## Yb₂CoRhO₆ in C2/m, #12
r2SCAN+U results
energy above hull (E_hull): 106 meV/atom
calculated density: 9.32 g/cc

## NASICON-type PbZr₄(PO₄)₆
r2SCAN results
energy above hull (E_hull): 0.0 meV/atom
cohesion energy: 6.15 eV atom⁻¹
calculated density: 3.65 g/cc
formation energy with SOC: -2.882 eV atom⁻¹

## Na₃Gd(BO₃)₂ in P2₁/c, #14
r2SCAN results
energy above hull (E_hull): 0.0 meV/atom
cohesion energy: 5.72 eV atom⁻¹
calculated density: 4.02 g/cc

## La₆AgN₃ in P2₁/m, #11
r2SCAN+rVV10 results
energy above hull (E_hull): 106 meV/atom
cohesion energy: 5.22 eV atom⁻¹
calculated density: 6.48 g/cc